DFT results

[PET-OMat-S (machine-learned potential)] Mg2SeTe (R3m), -1.2% biaxial strain in the (0001) plane (remark: without LO-TO splitting): highest optical phonon frequency at Γ = 292 cm-1
[DFT (LDA)] K2MgGeSe4 (I-42m) (remark: doubtful): orientationally averaged effective hole mass (harmonic average) = 1.124 mₑ
[r2SCAN with spin–orbit coupling] fluorite-type strontium chloride, hole carriers: absolute Seebeck coefficient S(T = 900 K) at doping level N = 1e+18 cm⁻³ = 823 μV/K, absolute Seebeck coefficient S(T = 900 K) at doping level N = 1e+19 cm⁻³ = 625 μV/K, absolute Seebeck coefficient S(T = 900 K) at doping level N = 1e+20 cm⁻³ = 427 μV/K, absolute Seebeck coefficient S(T = 900 K) at doping level N = 1e+21 cm⁻³ = 237 μV/K
[DFT-r2SCAN] vanadium tetraphosphide (C2/c), (010) surface plane, top layer 2 P, then 2 P and V: work function Φ = 4.62 eV
[DFT-r2SCAN] GdAuZn2 (Cmcm): Fermi-level density of states g(EF) in the presence of SOC = 0.57 per eV per atom
[HSE06 with spin–orbit coupling] orthorhombic germanium monosulfide (Pnma): undoped a-axis Seebeck coefficient at 900 K = -414 μV/K, intrinsic Sbb(900 K) = -282 μV/K, Seebeck coefficient along c at zero doping and T = 900 K = -595 μV/K
[r2SCAN+U] normal spinel manganese gallate, temperature: 300 K: cutoff frequency for 50% of the phonon heat transport in 100 nm grains = 95 cm-1, cutoff frequency for 90% of the phonon heat transport in 100 nm grains = 267 cm-1
[DFT-r2SCAN] MgIr6Si4 (P-6m2): R(450 nm) = 45 %, R(550 nm) = 48 %, R(633 nm) = 50 %, R(650 nm) = 51 %
[DFT-r2SCAN] BaLaZrN3 (P21/m): absolute value of eQV_zz/h at the lanthanum nucleus = 77.8 MHz, highest NQR transition frequency for La = 16.5 MHz, electric field gradient Vzz at Zr = 5.04 ×10²¹ V/m², electric field gradient asymmetry η at the zirconium nucleus = 0.70, absolute value of eQV_zz/h at the zirconium nucleus = 21.4 MHz, highest NQR transition frequency for Zr = 5.96 MHz
[r2SCAN with HSE06 band edges] Ba2ZnN2 (I4/mmm), N_i, at the defect's most favorable μ limit: defect formation energy E^f for a mid-gap Fermi level = 2.03 eV
[r2SCAN+rVV10] melt-quenched amorphous In2O3-Ga2O3-ZnO-SiO2 (26.6 mol% ZnO, 17.2 mol% SiO2 and 13.3 mol% Ga2O3, balance In2O3) (remark: a learned potential made the glass): mass density = 5.99 g/cc
[DFT-r2SCAN] TlLa2I2 (R-3m), (0001) surface plane: work function Φ = 4.05 eV